With r²SCAN, we obtain for monoclinic Cd2 Hg1 S3 Se3 Zn3 (Cm) a mass per unit volume of 5.491 g/cm^3, a ⟨d_NN⟩ of 2.436 Å, a lattice parameter a of 17.94 Å, a lattice constant b of 4.053 Å, a unit-cell edge length c of 8.156 Å and a lattice angle β of the conventional cell of 103.2 °.
With PBE0, we obtain for BaCa3Ti8F40 (Cm) a mass per unit volume of 2.70 g/cm^3 and a decomposition energy (negative if stable) of 26 meV per atom.
With r²SCAN, we obtain for a random alloy of Be0.75Mn0.25Se (F-43m) a mass per unit volume of 4.34 g/cm^3.
With r²SCAN, we obtain for rhombohedral O5 Sr3 Ta1 (R3) a mass per unit volume of 5.90 g/cm^3, a decomposition energy (negative if stable) of 80 meV per atom and a cohesive energy of the solid of 6.10 eV atom⁻¹.
Calculations on Ca3Zr2As3 (I4/mmm) with r²SCAN yield a mass per unit volume of 4.34 g/cm^3, a cohesive energy of the solid of 4.44 eV atom⁻¹ and a DOS(E_F) of 0.559 per eV per atom.
With r²SCAN, we obtain for monoclinic Al2 O5 Zn2 (P2₁) a mass per unit volume of 4.88 g/cm^3, a decomposition energy (negative if stable) of 54 meV per atom and a cohesive energy of the solid of 5.27 eV atom⁻¹.
With r²SCAN, we obtain for MgCdHg2S4 (Pmm2) a mass per unit volume of 5.528 g/cm^3, a ⟨d_NN⟩ of 2.503 Å, a lattice parameter a of 4.154 Å, a lattice constant b of 8.300 Å, a unit-cell edge length c of 5.803 Å and an average of the 4 shortest interatomic distances from the S site of 2.534 Å.
Calculations on amorphous Hf₁₂.₅Zr₈.₆Lu₇.₉Al₆.₈O₆₄.₂ with r2SCAN+rVV10 (remark: a learned potential made the glass) yield a mass density ρ_m of 7.555 g/cm^3, a modulus of elasticity in tension of 146.822 GPa, an avg. CN of cations of 6.121, an avg. bond length of 2.103 Å and a ΔE_form of -3.631 eV atom⁻¹.